{"formula": "Pb(OH)Cl", "sg": "C2/m", "case": "F on O's site, in the growth that favours it most", "xc": "r²SCAN+rVV10 with HSE06 band edges", "remark": "further charges may be stable", "formation energy at the VBM for charge state +1 [eV]": -0.59, "formation energy at the VBM for charge state -1 [eV]": 5.11}